Within r2SCAN+U, triclinic Mn5OF11 [P1, triclinic] is found to have a Curie–Weiss temperature of 243 K.
Within r²SCAN, tetragonal NbV2Pt [P4_2/mmc, tetragonal] (remark: The state that began with all its spins parallel has moments of quite other sizes, and lies 61 meV per spin above this order in r2SCAN, which is far less than in the model. So its spins don't follow the model, and none of these values can be relied on) is found to have a Curie–Weiss temperature of -743 K.
orthorhombic KGdCoO3 [Cmcm, orthorhombic] was studied in r²SCAN, where its Curie–Weiss temperature equals -131 K.
Within r2SCAN+U, monoclinic NH4NaMnP2O7·3H2O [Cc, monoclinic] is found to have a Curie–Weiss temperature of -8.3 K.
Within r²SCAN, triclinic silver(II) disulfate [P-1, triclinic] is found to have a Curie–Weiss temperature of -224 K.
monoclinic AgMg(SO4)2 [C2/m, monoclinic] was studied in r²SCAN, where its Curie–Weiss temperature equals -78 K.
Rb2KFeF6 [Fm-3m] was studied in r2SCAN+U, where its Curie–Weiss temperature equals -1.3 K.
Within r²SCAN, monoclinic LiMoO2 [C2/m, monoclinic] is found to have a Curie–Weiss temperature of -2170 K.
tetragonal V3MnRu2 [P4/mmm, tetragonal] was studied in r²SCAN, where its Curie–Weiss temperature equals -2670 K and its magnon bandwidth equals 783 meV.
tetragonal VRhPd [I4mm, tetragonal] was studied in r²SCAN (remark: With all its spins parallel, the crystal lies 13 meV per spin above this order in r2SCAN, which is far less than in the model. So its spins don't follow the model, and none of these values can be relied on), where its Curie–Weiss temperature equals -52 K.
Within r²SCAN, tetragonal CoFeSe2 [P-4m2, tetragonal] is found to have a Curie–Weiss temperature of -631 K.
Within r2SCAN+U, monoclinic CrTa2O5N [C2/m, monoclinic] is found to have a Curie–Weiss temperature of -22 K.
triclinic vanadium oxydifluoride [P1, triclinic] was studied in r2SCAN+U, where its Curie–Weiss temperature equals 211 K.
Within r²SCAN, cubic Cu6GaO8 [Fm-3m, cubic] is found to have a Curie–Weiss temperature of -152 K.
MnSb2S4 [Pnma] was studied in r²SCAN, where its Curie–Weiss temperature equals -97 K.
triclinic Ca2CuIrO6 [P-1, triclinic] was studied in r²SCAN, where its Curie–Weiss temperature equals -115 K and its maximum magnon velocity equals 13 km s⁻¹.